DFT results

We ran r2SCAN meta-GGA on Pd$_{5}$Sr$_{4}$Zn$_{3}$ [P$\bar{6}$m2] and found that its shear modulus is 22 GPa and its modulus of elasticity in tension is 59 GPa.

We ran r2SCAN+U on Co$_{10}$O$_{27}$Sr$_{12}$ [P1] and found that its shear modulus is 46 GPa and its modulus of elasticity in tension is 119 GPa.

When GaNi$_{6}$Te$_{2}$ [I4mm] is calculated with r2SCAN meta-GGA, the shear modulus is 49 GPa and the modulus of elasticity in tension is 130 GPa.

When In$_{3}$PtSi$_{2}$Y$_{3}$ [P$\bar{6}$2m] is calculated with r2SCAN meta-GGA, the shear modulus is 46.2 GPa, the modulus of elasticity in tension is 118 GPa, the ν is 0.28, the mass density is 7.34 g cm⁻³, the hydrostatic bulk modulus is 89.4 GPa and the elastic anisotropy (universal index) is 0.78.

We ran r2SCAN meta-GGA on CuMg$_{5}$Pt$_{4}$ [P4/mmm] and found that its shear modulus is 57.5 GPa, its modulus of elasticity in tension is 149 GPa, its ν is 0.29, its mass density is 10.4 g cm⁻³, its hydrostatic bulk modulus is 119 GPa and its elastic anisotropy (universal index) is 1.5.

We ran r2SCAN meta-GGA on Ga$_{4}$O$_{9}$Sb$_{2}$ [Pbam] and found that its shear modulus is 59 GPa and its modulus of elasticity in tension is 150 GPa.

When CuF$_{8}$Hg [P$\bar{1}$] is calculated with r2SCAN meta-GGA, the shear modulus is 9 GPa and the modulus of elasticity in tension is 23 GPa.

When Co2 Dy1 Ge2 [I4/mmm, no. 139] is calculated with GGA-PBEsol, the shear modulus is 79 GPa and the modulus of elasticity in tension is 200 GPa.

When K$_{2}$P$_{7}$Tl [Cc] is calculated with r2SCAN+rVV10, the shear modulus is 7 GPa and the modulus of elasticity in tension is 18 GPa.

When Ag2SiTe2Se [Cmc21] is calculated with r2SCAN+rVV10, the shear modulus is 13 GPa and the modulus of elasticity in tension is 36 GPa.

We ran r2SCAN+rVV10 on ordered TaPtIn$_{0.75}$Ga$_{0.25}$ [P$\bar{4}$3m] and found that its shear modulus is 76 GPa and its modulus of elasticity in tension is 201 GPa.

We ran r2SCAN meta-GGA on CaEu2SbO6 [P21/c] and found that its shear modulus is 68.0 GPa, its modulus of elasticity in tension is 175 GPa, its ν is 0.29, its mass density is 6.82 g cm⁻³, its hydrostatic bulk modulus is 138 GPa and its elastic anisotropy (universal index) is 0.15.